Simulation summary

According to r2SCAN+U, strontium manganese oxide (Sr₄MnO₅) (R3̄m, no. 166) has a total magnetic moment per atom of 0.00 Bohr magnetons per atom.